First-principles data

SrCo3O6 [C2/m]
functional: r2SCAN meta-GGA
remark: the magnetic order is undecided
magnetic moment per formula unit: 0.00 μB

Ti3Cu2 [P4/nmm]
functional: r2SCAN meta-GGA
net magnetic moment: 0.00 μB per formula unit